Calculated properties

Calculations on SrNa$_2$S$_2$ (strontium sodium sulfide) (P$\bar{3}$m1, no. 164) with GGA-PBEsol yield a unit-cell volume (Z = 1) of 120.9 Å³. With GGA-PBEsol, we obtain for Hf$_2$Ta$_3$N$_4$ (hafnium tantalum nitride) (P$\bar{3}$m1, no. 164) a unit-cell volume (9 atoms) of 106.0 Å³ and a volume per atom of 11.78 Å³.